First-principles data

compound	symmetry	functional	remark	result
trigonal InAlW2O8 (indium aluminum tungsten oxide)	P-3m1, trigonal	r2SCAN+U	has imaginary modes	most imaginary phonon frequency -37 cm-1; highest phonon frequency 1043 cm-1
BaV(AsO4)2	C2/m	r2SCAN+U	has imaginary modes	most imaginary phonon frequency -15 cm-1; highest phonon frequency 937 cm-1
orthorhombic SrMg2NiF8 (strontium magnesium nickel fluoride)	Cmmm, orthorhombic	r2SCAN+U	has imaginary modes	most imaginary phonon frequency -33 cm-1; highest phonon frequency 605 cm-1; highest longitudinal phonon frequency at gamma 605 cm-1
orthorhombic Sc2CrIrO8 (scandium chromium iridium oxide)	Cmmm, orthorhombic	r²SCAN	has imaginary modes	most imaginary phonon frequency -16 cm-1
trigonal WMo2Se6 (tungsten molybdenum selenide)	P3m1, trigonal	r2SCAN+rVV10	has imaginary modes	most imaginary phonon frequency -9 cm-1; highest phonon frequency 355 cm-1
Ca6Ge2NF	Fm-3m	r²SCAN	has imaginary modes	most imaginary phonon frequency -60 cm-1; highest phonon frequency 499 cm-1; highest longitudinal phonon frequency at gamma 491 cm-1
Ba2Ag2ZnO2Se2	Cmce	r²SCAN	has imaginary modes	most imaginary phonon frequency -37 cm-1; highest phonon frequency 622 cm-1; highest longitudinal phonon frequency at gamma 609 cm-1
BaYBS4	P21/m	r²SCAN	has imaginary modes	most imaginary phonon frequency -80 cm-1; highest phonon frequency 661 cm-1; highest longitudinal phonon frequency at gamma 661 cm-1
Nb2Te3O11	P21212	r²SCAN	has imaginary modes	most imaginary phonon frequency -44 cm-1; highest phonon frequency 961 cm-1; highest longitudinal phonon frequency at gamma 952 cm-1
monoclinic SrTiV2O8 (strontium titanium vanadium oxide)	C2/m, monoclinic	r²SCAN	has imaginary modes	most imaginary phonon frequency -49 cm-1; highest phonon frequency 1006 cm-1; highest longitudinal phonon frequency at gamma 995 cm-1
CuAu2F6	C2/c	r²SCAN	has imaginary modes	most imaginary phonon frequency -40 cm-1; highest phonon frequency 621 cm-1; highest longitudinal phonon frequency at gamma 621 cm-1
trigonal ZrMo2O8 (zirconium molybdenum oxide)	P-3m1, trigonal	r2SCAN+rVV10	has imaginary modes	most imaginary phonon frequency -15 cm-1; highest phonon frequency 1021 cm-1